Computed values

Q: What does r2SCAN+rVV10 give for the (10-14) surface of ordered BaTe₀.₅Se₀.₅ in R-3m, rhombohedral (Ba₂TeSe-terminated, with Ba₂TeSe beneath, from the bulk band edges)?
A: The surface EA is 2.52 eV.

Q: What does HSE06 hybrid DFT give for the (0001) surface of akimotoite (MgSiO₃) in R-3, rhombohedral (Mg-terminated, with 3 O beneath, from the bulk band edges)?
A: The surface EA is -2.15 eV.

Task: estimate the r2SCAN+D3(BJ) result for a sheet of Hf2S3Se in Pm (4 layers).
Answer: surface EA 5.17 eV

Task: estimate the WC result for the (100) surface of Tl₂HgSiSe₄ in I-42m, tetragonal (11.9 Å thick film).
Answer: surface EA 4.45 eV

Q: What does HSE06 hybrid DFT give for the (110) surface of YAg₃P₂S₈ in C2/c, monoclinic (AgS-terminated, with Ag and S beneath, from the bulk band edges)?
A: The surface EA is 2.82 eV.

Task: estimate the PBEsol+D3 result for the (100) surface of NaMg₂InSe₄ in I-42m, tetragonal (12.5 Å thick film).
Answer: surface EA 4.13 eV

Task: estimate the r2SCAN meta-GGA result for the (001) surface of alpha-FeP₄ (terminated by 2 P, with Fe beneath, from the bulk band edges).
Answer: surface EA 4.08 eV

Task: estimate the HSE06 hybrid DFT result for the (0001) surface of CdCl2-type NiI2 in R-3m (ending in I over Ni, from the bulk band edges).
Answer: surface EA 3.99 eV

Q: What does HSE06 hybrid DFT give for the (001) surface of ordered Hf₀.₅Zr₀.₅O₂ in I4₁md, tetragonal (terminated by 2 O, with HfZr beneath, from the bulk band edges)?
A: The surface EA is 3.07 eV.

Task: estimate the HSE06 hybrid DFT result for the (100) surface of BiIn2S4 in P4/nnc (ending in 2 S over BiIn2, from the bulk band edges).
Answer: surface EA 4.04 eV

Task: estimate the r2SCAN+U result for the (110) surface of PdCrSbO₆ in P4₂nm, tetragonal (terminated by 3 O, with Pd₂Cr₂Sb₂O₆ beneath, from the bulk band edges).
Answer: surface EA 6.15 eV

Task: estimate the r2SCAN meta-GGA result for the (110) surface of Fr₂Ni₃S₄ in Fmmm, orthorhombic (5.1 Å thick film).
Answer: surface EA 2.72 eV

Q: What does HSE06 hybrid DFT give for the (11-23) surface of huntite-type LaSc₃(BO₃)₄ (terminated by 2 O, with B, half a layer of Sc, half a layer of O, half a layer of O, Sc, half a layer of B, O, half a layer of O and O beneath, from the bulk band edges)?
A: The surface EA is 1.08 eV.

Task: estimate the DFT (PBEsol) result for the (010) surface of Cu₂CdGeSSe₃ in Cm, monoclinic (4.0 Å thick film).
Answer: surface EA 4.08 eV

Q: What does HSE06 hybrid DFT give for the (101) surface of anti-Ruddlesden-Popper Ba4Sb2O in I4/mmm (ending in half a plane of BaO over Ba, from the bulk band edges)?
A: The surface EA is 1.31 eV.

Q: What does r2SCAN+rVV10 give for the (110) surface of C₂H₇N₄NaO₂ in Pnma, orthorhombic (terminated by H (out of H₄N₄), with H (out of NaCHO₂), C (out of CHN₂), half a layer of H, HN₂ (out of CHN₂), NaCO₂ (out of NaCHO₂), H, H₃N₄ (out of H₄N₄) and H beneath, from the bulk band edges)?
A: The surface EA is 1.43 eV.

Task: estimate the HSE06 hybrid DFT result for the (001) surface of BeS in P42/mnm (ending in BeS over BeS, from the bulk band edges).
Answer: surface EA 2.61 eV

Task: estimate the HSE06 hybrid DFT result for the (001) surface of ScNb₂O₆ in P2₁/c, monoclinic (11.3 Å thick film).
Answer: surface EA 3.79 eV

Q: What does HSE06 hybrid DFT give for the (100) surface of Dy4B4O11F2 in C2/c (ending in O over B2O, from the bulk band edges) (remark: 4f levels left out)?
A: The surface EA is 1.08 eV.

Q: What does HSE06 hybrid DFT give for the (100) surface of Ag2Cr2O7 in P-1 (ending in O over O and O, from the bulk band edges)?
A: The surface EA is 5.31 eV.

Task: estimate the HSE06 hybrid DFT result for the (01-1) surface of C₂H₇GdO₈S in P-1, triclinic (O-terminated, with H beneath, from the bulk band edges).
Answer: surface EA 1.71 eV

Q: What does r2SCAN+U give for the (011) surface of Ag₂VO(P₂O₇) in P2₁/c, monoclinic (terminated by half a layer of O, with half a layer of O and Ag₂O beneath, from the bulk band edges)?
A: The surface EA is 4.31 eV.

Q: What does HSE06 hybrid DFT give for the (001) surface of CuPt₂S₄ in P2/m, monoclinic (terminated by half a layer of Pt, with Cu beneath, from the bulk band edges)?
A: The surface EA is 4.44 eV.

Q: What does HSE06 hybrid DFT give for the (10-10) surface of La₅Si₃O₁₃ in P6₃/m, hexagonal (terminated by half a layer of O, with La beneath, from the bulk band edges)?
A: The surface EA is 1.58 eV.